DFT results

| formula | space group | method | real permittivity ε′ at 633 nm | imaginary part of the dielectric function at 633 nm |
|---|---|---|---|---|
| NiZnGa4 | P4/mcc | DFT (r2SCAN) | -22 | 33 |
| Mg-Pd-In compound Mg₃Pd₂In₉ | Immm | DFT (r2SCAN) | -18 | 25 |